Ag2InSbS4 (Pmn2_1)
functional: r2SCAN+rVV10 shifted to the HSE06 gap
calculated E_onset − Eg: 0.38 eV
photon energy hν at the 10 per micron onset of direct absorption: 2.70 eV
direct absorption coefficient at 589 nm: 0.00 per μm
ideal solar cell efficiency η (thickness L = 0.5 μm, direct absorption): 12.4 %

Ba5P4 (Cmce)
functional: r2SCAN+rVV10 shifted to the HSE06 gap
calculated E_onset − Eg: 0.25 eV
photon energy hν at the 10 per micron onset of direct absorption: 2.12 eV
direct absorption coefficient at 589 nm: 8.6 per μm
ideal solar cell efficiency η (thickness L = 0.5 μm, direct absorption): 22.4 %